DFT-PBE gives KYSn$_{2}$O$_{6}$ (P4/mmm, #123) a unit cell volume (Z = 1) of 135.0 Å³.

PET-OMat-S (machine-learned potential) gives CdPbS$_{2}$ (P3m1, #156) a unit cell volume of 123.3 Å³ and a number of atoms in the cell of 4.

MACE-MPA-0 (machine-learned potential) gives Zr2GeC (R3m) a cell volume V (hexagonal axes) of 198.4 Å³ and a number of atoms in the cell of 12.

DFT-r2SCAN gives Rb$_{3}$CuF$_{6}$ (I4/m, #87) a cell volume V (Z = 2) of 357.0 Å³.

r2SCAN+rVV10 gives CaCuSi (P6$_{3}$/mmc, #194) a conventional cell volume (Z = 2) of 119.2 Å³ and a volume per atom of 19.86 Å³.

DFT-HSE06 gives Ag$_{2}$BiAsO$_{6}$ (C2, #5) a cell volume V (Z = 2) of 277.1 Å³.

DFT-PBEsol predicts that Mn$_{2}$SnF$_{6}$ (P$\bar{3}$1m, #162) has a unit-cell volume of 133.8 Å³ and a number of formula units Z of 1.

DFT-PBE predicts that PbSbAsO6 (P312) has a unit cell volume (Z = 1) of 132.0 Å³.

MACE-MPA-0 (machine-learned potential) gives SnSi$_{2}$C$_{3}$ (P3m1, #156) a unit cell volume (Z = 1) of 74.16 Å³.

DFT-r2SCAN gives La$_{2}$Zn$_{7}$Ga (P$\bar{4}$m2, #115) a volume of the unit cell (Z = 1) of 194.0 Å³ and a volume per atom of 19.40 Å³.

DFT-r2SCAN predicts that Hf$_{2}$MoSi$_{2}$ (P4/mbm, #127) has a conventional cell volume of 166.0 Å³, a number of atoms in the cell of 10 and a volume per atom of 16.60 Å³.

MACE-MPA-0+D3(BJ) (machine-learned potential) predicts that AlScGe$_{2}$O$_{7}$ (C2, #5) has a volume of the unit cell (22 atoms) of 253.1 Å³.

GFN1-xTB (tight binding) predicts that BiTe (P6$_{3}$/mmc, #194) has a volume of the conventional unit cell (4 atoms) of 154.9 Å³.

r2SCAN+U gives Rb$_{2}$NaMnO$_{4}$ (P2$_{1}$/m, #11) a conventional cell volume of 276.6 Å³ and a number of formula units Z of 2.

DFT-r2SCAN gives AgBr (P42/mnm) a cell volume of 250.6 Å³ and a number of atoms in the cell of 8.

HSE06+D3(BJ) predicts that Zr$_{4}$I$_{4}$BrCl$_{3}$ (P1, #1) has a volume of the conventional unit cell (12 atoms) of 321.2 Å³ and a volume per atom of 26.77 Å³.

rev-vdW-DF2 predicts that In$_{2}$PCl (P$\bar{6}$m2, #187) has a conventional cell volume (8 atoms) of 272.6 Å³.

MACE-MPA-0 (machine-learned potential) predicts that Li2PdIn (F-43m) has a unit-cell volume of 265.4 Å³ and a number of formula units Z of 4.

DFT (LDA) predicts that AgAl (P$\bar{3}$m1, #164) has a conventional cell volume of 63.29 Å³ and a number of formula units Z of 2.

DFT-r2SCAN predicts that W4Ru3Ir (Fmm2) has a unit cell volume of 474.6 Å³ and a number of formula units Z of 4.

DFT-r2SCAN gives CaSbF5 (C2/c) a volume of the conventional unit cell of 502.6 Å³ and a number of formula units Z of 4.

DFT-r2SCAN gives Cu$_{3}$InTe$_{4}$ (P3m1, #156) a unit cell volume (Z = 1) of 222.1 Å³ and a volume per atom of 27.76 Å³.

r2SCAN+D3(BJ)+SOC predicts that ordered Hf$_{0.5}$Zr$_{0.5}$Se$_{2}$ (P$\bar{4}$m2, #115) has a unit-cell volume (6 atoms) of 141.4 Å³ and a volume per atom of 23.56 Å³.

SevenNet-l3i5 (machine-learned potential) gives HgZnS$_{2}$O$_{8}$ (Pm, #6) a unit cell volume of 153.0 Å³, a number of atoms in the cell of 12 and a volume per atom of 12.75 Å³.